We ran r2SCAN+rVV10 on GdSbSe (P4/nmm) and found that its quadrupole coupling size (Sb) is 529 MHz, its highest NQR line (Sb) is 159 MHz, its field gradient Vzz (Se) is -6.27 ×10²¹ V/m² and its field gradient's asymmetry (Se) is 0.00.